Calculated properties

- Sr<sub>2</sub>AuSi [Amm2]: PBEsol phonon-limited resistivity at 300 K 41.2 μΩ cm
- InCr<sub>3</sub>S<sub>5</sub> [C2/m]: r2SCAN shifted to the HSE06 gap calculated onset above band gap 0.28 eV, onset of direct absorption at 10 per μm 2.38 eV, direct absorption at 589 nm 3.8 per μm, efficiency of an ideal solar cell 0.5 μm thick by direct absorption 20.5 %
- Cu2MoO4 [P4/nbm]: r2SCAN+U calculated least direct gap 1.19 eV
- Y<sub>2</sub>RuPd<sub>3</sub>Si<sub>4</sub> [P-4m2]: r²SCAN states at the Fermi level per eV per atom of its element (Y 4d) 0.52, states at the Fermi level per eV per atom of its element (Ru 4d) 0.54, states at the Fermi level per eV per atom of its element (Pd 4d) 0.26, states at the Fermi level per eV per atom of its element (Si 3p) 0.24
- La<sub>8</sub>Bi<sub>5</sub>Sb [I-4]: r2SCAN+rVV10 plasma frequency 1.30 eV, rms Fermi velocity 1.58 ×10⁵ m/s, resistivity times mean free path 53.6 ×10⁻¹⁶ Ω m², lowest plasma frequency 1.24 eV, highest plasma frequency 1.33 eV, resistivity times mean free path along best axis 50.8 ×10⁻¹⁶ Ω m²
- Pd<sub>3</sub>CuAs [P2<sub>1</sub>/m]: r²SCAN reflectance (450 nm) 54 %, reflectance (550 nm) 57 %, reflectance (633 nm) 58 %, reflectance (650 nm) 59 %
- Ba<sub>5</sub>Au<sub>4</sub>Zn [P4/mmm]: r²SCAN daylight through a 10 nm film 52 %, width of hyperbolic range 0.00 eV, mean interband ε2 from 800 to 2500 nm 9.3
- Sr4As2Te [I-42d]: r2SCAN+rVV10 density 4.75 g/cm³, energy above competing phases -26 meV/atom, cohesive energy 3.92 eV/atom
- polar orthorhombic ZrO<sub>2</sub>, magnesium interstitial defect: HSE06 (remark: further charges may be stable) emission width at 300 K (hole capture at charge +1) 0.70 eV
- HgGeSe<sub>3</sub> [C222<sub>1</sub>]: r2SCAN+rVV10 shear modulus 13 GPa, Young's modulus 34 GPa
- CsVOBrCl<sub>3</sub> [P1]: PBEsol (remark: without LO-TO splitting) highest zone-center phonon 1043 cm⁻¹
- anti-Ruddlesden–Popper Ca4As2O [I4/mmm]: GW (G0W0@r2SCAN) calculated least direct gap 2.81 eV, quasiparticle weight at valence top 0.77, quasiparticle weight at conduction bottom 0.79, calculated band gap with spin-orbit coupling 2.50 eV, calculated least direct gap with spin-orbit coupling 2.74 eV
- Mn5Co6Sb [Immm]: r²SCAN elastic constant (C11) 363 GPa, elastic constant (C12) 146 GPa, elastic constant (C13) 82.3 GPa, elastic constant (C22) 302 GPa, elastic constant (C23) 141 GPa, elastic constant (C33) 359 GPa
- Nb(110) on Li2O(111) (antifluorite structure): r2SCAN+rVV10 with HSE06 band edges electron barrier 3.50 eV
- MgGa<sub>2</sub>GeN<sub>4</sub> [I-42m], lithium on the magnesium site, in the growth regime where the defect forms most readily: r2SCAN with HSE06 band edges (remark: further charges may be stable) formation energy with Fermi level in mid gap 1.77 eV
- Zn2Si2AsP3 [C2]: HSE06+SOC undoped Seebeck coefficient (900 K) -132 μV/K